DFT results

Formula & Case & Method & Remark & Result & experiment \\
\hline
substitutional Te on the Si site at the C49-TiSi₂(021)/Si(110) interface & 1.19 x 10^14 cm^-2 & r2SCAN & an idealized interface; this method failed its lab check & electron Schottky barrier height 0.16 eV; valence-band Schottky barrier 0.62 eV & - \\
Pnma PtGe(001) on I4/mmm Sr2ZnN2(001) & - & r²SCAN+rVV10 with HSE06 band edges & this method failed a lab check: a barrier's change between two metals on one substrate & n-type Schottky barrier height 0.39 eV; p-type Schottky barrier height 1.23 eV & - \\
VGe₂ deposited on GaSb (110) & - & r²SCAN with HSE06 band edges & this method failed its lab check & n-type Schottky barrier height 0.34 eV; p-type Schottky barrier height 0.20 eV & - \\
Yb₃Si₅ deposited on ZnO (0001̄) & - & r²SCAN with HSE06 band edges & this method failed its lab check & n-type Schottky barrier height -0.05 eV; p-type Schottky barrier height 2.55 eV & - \\
RuAl (110) on a baddeleyite-structured HfO₂ (1̄11) substrate & - & r²SCAN+rVV10 with HSE06 band edges & - & n-type Schottky barrier height 2.02 eV & - \\
ZrIr₃ deposited on Ga₂AsSb (001) & - & r²SCAN with HSE06 band edges & this method failed its lab check & n-type Schottky barrier height 0.20 eV; p-type Schottky barrier height 0.21 eV & - \\
VB₂ deposited on Si (110) & - & r²SCAN with HSE06 band edges & this method failed its lab check & n-type Schottky barrier height 0.58 eV; p-type Schottky barrier height 0.54 eV & - \\
α-FeSi₂ deposited on ZnSe (001) & - & r²SCAN with HSE06 band edges & this method failed a lab check: a barrier's change between two contacts on one III–V crystal; this method failed a lab check: a barrier's change between two nitrides or other such compounds on Si or Ge & n-type Schottky barrier height 1.74 eV; p-type Schottky barrier height 0.55 eV & - \\
Pt (100) on a BaCeO₃ (010) substrate & - & r²SCAN+rVV10 with HSE06 band edges & this method failed a lab check: a barrier's change between two metals on one substrate & n-type Schottky barrier height 1.93 eV; p-type Schottky barrier height 1.97 eV & - \\
TiSi₂ (010) [Cmcm] on a Ca₃BiN (100) substrate & - & r²SCAN+rVV10 with HSE06 band edges & this method failed a lab check: a barrier's change between two metals on one substrate & n-type Schottky barrier height 0.754 eV & - \\
ML WS₂ on a Pt (111) electrode & - & r²SCAN+rVV10 with HSE06 band edges & this method failed a lab check: a barrier's change between two contacts, against spectra & n-type Schottky barrier height 1.06 eV; p-type Schottky barrier height 1.00 eV & - \\
Fe (100) on a MgO (100) substrate & - & r²SCAN+rVV10 with HSE06 band edges & this method failed a lab check: a barrier's change between two metals on one substrate & n-type Schottky barrier height 2.21 eV; p-type Schottky barrier height 4.48 eV & Fe on MgO: Schottky barrier for electrons 3.83 eV (from measured valence offset and MgO gap 7.83 eV, XPS core-level), Schottky barrier for holes 4 eV (insulating MgO film, Fermi level to MgO valence band, XPS core-level) \\
Ti (101̄0) on a GeSe (100) substrate & - & r²SCAN+rVV10 with HSE06 band edges & this method failed a lab check: a barrier's change between two metals on one substrate & n-type Schottky barrier height 0.76 eV; p-type Schottky barrier height 0.57 eV & - \\
Bi(0001) on HfO2(101) (tetragonal zirconia structure) & - & r²SCAN+rVV10 with HSE06 band edges & - & n-type Schottky barrier height 2.34 eV & - \\
Pt deposited on Cd₂SeTe (001) & - & r²SCAN with HSE06 band edges & this method failed a lab check: a barrier's change between two contacts on one III–V crystal; this method failed a lab check: a barrier's change between two nitrides or other such compounds on Si or Ge & n-type Schottky barrier height 0.159 eV; p-type Schottky barrier height 0.938 eV & - \\
YZn deposited on ZnO (0001) & - & r²SCAN with HSE06 band edges & this method failed its lab check & n-type Schottky barrier height -0.20 eV; p-type Schottky barrier height 2.70 eV & - \\
P42/mnm MoO2(101) on P-4m2 CdZnTe2(100) [zincblende (110)] & - & r²SCAN+rVV10 with HSE06 band edges & this method failed a lab check: a barrier's change between two metals on one substrate & n-type Schottky barrier height 0.82 eV; p-type Schottky barrier height 0.70 eV & - \\
Hf₅Sn₃ deposited on GaAs (100) & - & r²SCAN with HSE06 band edges & this method failed its lab check & n-type Schottky barrier height 0.65 eV; p-type Schottky barrier height 0.57 eV & - \\
CuAu₃ (111) on a Hf₂N₂S (0001) substrate & - & r²SCAN+rVV10 with HSE06 band edges & this method failed a lab check: a barrier's change between two metals on one substrate & n-type Schottky barrier height 0.21 eV; p-type Schottky barrier height 1.54 eV & - \\
WIr₃ deposited on ZnO (0001) & - & r²SCAN with HSE06 band edges & this method failed its lab check & n-type Schottky barrier height -0.54 eV; p-type Schottky barrier height 3.04 eV & - \\
Os on GaSb(110) & - & r²SCAN with HSE06 band edges & this method failed a lab check: a barrier's change between two contacts on one III–V crystal; this method failed a lab check: a barrier's change between two nitrides or other such compounds on Si or Ge & n-type Schottky barrier height 0.136 eV; p-type Schottky barrier height 0.401 eV & - \\
In substituting for Si at the ZrSi(001)/Si(111) interface & 1.95 x 10^14 cm^-2 & HSE06 & an idealized interface; the same calculation in r2SCAN failed its lab check & electron Schottky barrier height 0.68 eV; valence-band Schottky barrier 0.47 eV & - \\
TiB on β-Ga2O3(100) & - & r²SCAN with HSE06 band edges & this method failed its lab check & n-type Schottky barrier height 0.45 eV; p-type Schottky barrier height 3.74 eV & - \\
TiNi on β-Ga2O3(100) & - & r²SCAN with HSE06 band edges & this method failed its lab check & n-type Schottky barrier height 0.00 eV; p-type Schottky barrier height 4.19 eV & - \\
C2/m Ti8Se3(001) on F-43m SiGe(110) & - & r²SCAN+rVV10 with HSE06 band edges & this method failed a lab check: a barrier's change between two metals on one substrate & n-type Schottky barrier height 0.76 eV; p-type Schottky barrier height 0.25 eV & - \\
NiSi on CdZnTe2(110) & - & r²SCAN with HSE06 band edges & this method failed a lab check: a barrier's change between two contacts on one III–V crystal; this method failed a lab check: a barrier's change between two nitrides or other such compounds on Si or Ge & n-type Schottky barrier height 0.62 eV; p-type Schottky barrier height 0.86 eV & - \\
Ti₃Al (0001) on a Cu₂HgGeS₄ (103) substrate & - & r²SCAN+rVV10 with HSE06 band edges & this method failed a lab check: a barrier's change between two metals on one substrate & n-type Schottky barrier height 0.519 eV; p-type Schottky barrier height 0.564 eV & - \\
Ca on SiGe(110) & - & r²SCAN with HSE06 band edges & - & n-type Schottky barrier height 0.618 eV; p-type Schottky barrier height 0.417 eV & - \\
Bi deposited on Ge (110) & - & r²SCAN with HSE06 band edges & - & n-type Schottky barrier height 0.636 eV; p-type Schottky barrier height 0.0164 eV & - \\
TaN deposited on AlGaAs₂ (110) & - & r²SCAN with HSE06 band edges & this method failed a lab check: a barrier's change between two contacts on one III–V crystal; this method failed a lab check: a barrier's change between two nitrides or other such compounds on Si or Ge & n-type Schottky barrier height 0.51 eV; p-type Schottky barrier height 1.23 eV & - \\
HfW₂ deposited on CdS (0001) & - & r²SCAN with HSE06 band edges & this method failed its lab check & n-type Schottky barrier height -0.62 eV; p-type Schottky barrier height 2.78 eV & - \\
VB deposited on SiGe (110) & - & r²SCAN with HSE06 band edges & this method failed its lab check & n-type Schottky barrier height 0.73 eV; p-type Schottky barrier height 0.30 eV & - \\